DFT results

PBEsol run on Li7 Zn1 (P6̄m2, hexagonal) finished: formation energy per atom = -0.03 eV atom⁻¹
r2SCAN run on Cl4 Hg1 N2 Ti2 (P2₁/c, monoclinic) finished: formation energy per atom = -1.47 eV atom⁻¹
r2SCAN run on Cu1 F4 Na1 (Cmc2₁, orthorhombic) finished: formation energy per atom = -2.15 eV atom⁻¹
rev-vdW-DF2 run on I16 Pb7 Pt1 (P1̄, triclinic) finished: formation energy per atom = -0.54 eV atom⁻¹
PBEsol run on Co2 Nb1 Sc1 Zr2 (Fmm2, orthorhombic) finished: formation energy per atom = -0.20 eV atom⁻¹
r²SCAN+rVV10 run on NO3Br (P21) finished: formation energy per atom = -0.08 eV atom⁻¹
optB86b-vdW run on P1 Te2 Zr2 (P3̄m1, trigonal) finished: formation energy per atom = -1.16 eV atom⁻¹
r2SCAN run on ThCoH4 (P21/m), no spin finished: formation energy per atom = -0.42 eV atom⁻¹